{"compound": "rhombohedral AlInO3", "space_group": "No. 161", "method": "PBE", "volume of the unit cell (hexagonal axes) [Å³]": 317.7, "number of formula units Z": 6}
{"compound": "monoclinic BiYS2Se", "space_group": "No. 10", "method": "PET-OMAD-S+D3(BJ) (machine-learned potential)", "volume of the unit cell (Z = 2) [Å³]": 248.1}
{"compound": "orthorhombic Zn3CdMgSe5", "space_group": "No. 44", "method": "r2SCAN", "volume of the unit cell (20 atoms) [Å³]": 491.4, "volume per atom [Å³]": 24.57}
{"compound": "monoclinic Mo8TiZr3O32", "space_group": "No. 5", "method": "r2SCANh", "volume of the unit cell [Å³]": 1118, "number of formula units Z": 2}
{"compound": "Dy2HfS5", "space_group": "Pnma", "method": "r2SCAN", "volume of the unit cell [Å³]": 644.2, "number of atoms in the cell": 32}
{"compound": "hexagonal InMoTiC", "space_group": "No. 186", "method": "r2SCAN+SOC", "volume of the unit cell (8 atoms) [Å³]": 117.1}
{"compound": "monoclinic Re2VTa", "space_group": "No. 10", "method": "PET-MAD-S 1.6 (machine-learned potential)", "volume of the unit cell [Å³]": 60.26, "number of atoms in the cell": 4, "volume per atom [Å³]": 15.07}
{"compound": "Pd3Al", "space_group": "Pm-3m", "method": "LAK", "volume of the unit cell [Å³]": 62.11, "number of formula units Z": 1}
{"compound": "HgZnSe2", "space_group": "P3m1", "method": "PBEsol", "volume of the unit cell [Å³]": 102.3, "number of atoms in the cell": 4, "volume per atom [Å³]": 25.58}
{"compound": "tetragonal Fe3N2", "space_group": "No. 139", "method": "PBEsol", "volume of the unit cell (10 atoms) [Å³]": 87.74}
{"compound": "orthorhombic CuUBaAs3", "space_group": "No. 63", "method": "r2SCAN+rVV10", "volume of the unit cell [Å³]": 597.4, "number of formula units Z": 4}
{"compound": "CaPd5Ga7", "space_group": "Imm2", "method": "r2SCAN", "volume of the unit cell (Z = 2) [Å³]": 427.4}
{"compound": "orthorhombic AlZn2Cu", "space_group": "No. 59", "method": "SG4", "volume of the unit cell [Å³]": 109.5, "number of formula units Z": 2}
{"compound": "rhombohedral Ge4SnSiN8", "space_group": "No. 160", "method": "SevenNet-0 (machine-learned potential)", "volume of the unit cell (hexagonal axes) [Å³]": 441.4, "number of formula units Z": 3}
{"compound": "tetragonal NaRbSe", "space_group": "No. 129", "method": "LDA", "volume of the unit cell (Z = 2) [Å³]": 170.6}
{"compound": "PtSiS", "space_group": "Pc", "method": "r2SCANh", "volume of the unit cell [Å³]": 394.6, "number of formula units Z": 8}
{"compound": "hexagonal Sn2Hf6As", "space_group": "No. 189", "method": "r2SCAN", "volume of the unit cell [Å³]": 188.6, "number of atoms in the cell": 9}
{"compound": "monoclinic CdMg4O5", "space_group": "No. 12", "method": "PET-MAD-S 1.6 (machine-learned potential)", "volume of the unit cell (20 atoms) [Å³]": 201.9}
{"compound": "Al2TeSe", "space_group": "P-6m2", "method": "r2SCAN+D4", "volume of the unit cell [Å³]": 226.7, "number of formula units Z": 2}
{"compound": "rhombohedral ZnHgSeTe", "space_group": "No. 160", "method": "PBEsol", "volume of the unit cell (hexagonal axes, 12 atoms) [Å³]": 346.4, "volume per atom [Å³]": 28.87}
{"compound": "monoclinic Sc2InBN4", "space_group": "No. 8", "method": "RPBE", "remark": "doubtful: this method may have relaxed the cell to another structure than the given one", "volume of the unit cell [Å³]": 242.3, "number of formula units Z": 2}
{"compound": "rhombohedral AuYO2", "space_group": "No. 166", "method": "PBEsol", "volume of the unit cell (hexagonal axes) [Å³]": 194.0, "number of formula units Z": 3}
{"compound": "orthorhombic osmium diboride", "space_group": "No. 59", "method": "optB86b-vdW", "volume of the unit cell [Å³]": 55.26, "number of formula units Z": 2, "volume per atom [Å³]": 9.210}
{"compound": "MgNi2In", "space_group": "I4/mmm", "method": "PBE", "volume of the unit cell [Å³]": 118.2, "number of atoms in the cell": 8}
{"compound": "tetragonal PbHfBa2O6", "space_group": "No. 123", "method": "PBEsol", "volume of the unit cell (Z = 1) [Å³]": 150.0}
{"compound": "RbO4Cl", "space_group": "P42/nmc", "method": "PBEsol", "volume of the unit cell (12 atoms) [Å³]": 209.2}
{"compound": "6R-TaS2", "space_group": "R3m", "method": "rev-vdW-DF2", "volume of the unit cell (hexagonal axes) [Å³]": 342.3, "number of atoms in the cell": 18, "volume per atom [Å³]": 19.01}
{"compound": "hexagonal SnNi5Pr", "space_group": "No. 194", "method": "r2SCAN", "volume of the unit cell [Å³]": 409.1, "number of formula units Z": 4}
{"compound": "monoclinic hafnium titanate (HfTiO4)", "space_group": "No. 5", "method": "PBEsol", "volume of the unit cell [Å³]": 152.2, "number of atoms in the cell": 12}
{"compound": "triclinic ZnAl2V2", "space_group": "No. 2", "method": "r2SCAN", "volume of the unit cell [Å³]": 70.96, "number of formula units Z": 1, "volume per atom [Å³]": 14.19}
{"compound": "Ag2ZnIn2S5", "space_group": "C2", "method": "HSE06", "volume of the unit cell [Å³]": 475.0, "number of formula units Z": 2}
{"compound": "orthorhombic Ga2PdDy", "space_group": "No. 63", "method": "r2SCAN", "volume of the unit cell (Z = 4) [Å³]": 291.4}